Computed values

DFT (r2SCAN) predicts that the Au-In compound Au7In3 (space group P-3c1, No. 165) has a heat of formation of -0.2 eV per atom.

DFT-LDA gives the Mo-Cr-Fe compound Mo2Cr3Fe (space group R-3m, No. 166) a heat of formation of 0.0 eV per atom.

DFT (r2SCAN) predicts that barium lanthanum nickel oxide (Ba4LaNi3O12) (space group R-3m, No. 166) has a heat of formation of -2.2 eV per atom.

DFT-LDA predicts that NaGe3P3 (space group Pmc21, No. 26) has a heat of formation of -0.2 eV per atom.

DFT (r2SCAN) gives zinc scandium oxide (Zn2Sc2O5) (space group Pc, No. 7) a heat of formation of -2.8 eV per atom.

DFT (r2SCAN) predicts that lithium mercury thallium telluride (LiHg2TlTe4) (space group I-42m, No. 121) has a heat of formation of -0.4 eV per atom.

r2SCAN+rVV10 predicts that barium silver bismuth sulfide (BaAg2BiS4) (space group I-42m, No. 121) has a heat of formation of -0.8 eV per atom.

DFT (r2SCAN) gives the Ba-Ir-Al compound BaIrAl9 (space group P63/mmc, No. 194) a heat of formation of -0.4 eV per atom.